DFT results

[PBE0] CaSnSiO₅ in C2/c, #15: unit cell volume (Z = 4) = 393.0 Å³, volume per atom = 12.28 Å³
[r2SCAN+D3(BJ)-ATM] ilmenite-type NaNbO₃ in R-3, #148: unit cell volume (hexagonal axes, 30 atoms) = 379.6 Å³